Computed values

Task: estimate the r2SCAN result for Ga₂Pd₈Ge (space group Immm).
Answer: states at the Fermi level per eV per atom of its element (Pd 4d) 0.28, states at the Fermi level per eV per atom of its element (Ga 4s) 0.10, states at the Fermi level per eV per atom of its element (Ga 4p) 0.30, states at the Fermi level per eV per atom of its element (Ge 4s) 0.098 and states at the Fermi level per eV per atom of its element (Ge 4p) 0.40

Q: What does r2SCAN give for Sr3MgZn (space group Cmcm)?
A: The states at the Fermi level per eV per atom of its element (Sr 4d) is 0.90 and the states at the Fermi level per eV per atom of its element (Zn 3d) is 0.004.

Task: estimate the r2SCAN result for ScZr2Sn (space group P4/mmm).
Answer: states at the Fermi level per eV per atom of its element (Sc 3d) 1.09, states at the Fermi level per eV per atom of its element (Zr 4d) 1.37, states at the Fermi level per eV per atom of its element (Sn 5s) 0.015 and states at the Fermi level per eV per atom of its element (Sn 5p) 0.30

Q: What does r2SCAN give for Sn₂Pd₄Sr (space group I4/mcm)?
A: The states at the Fermi level per eV per atom of its element (Sr 4d) is 0.28, the states at the Fermi level per eV per atom of its element (Pd 4d) is 0.22, the states at the Fermi level per eV per atom of its element (Sn 5s) is 0.064 and the states at the Fermi level per eV per atom of its element (Sn 5p) is 0.51.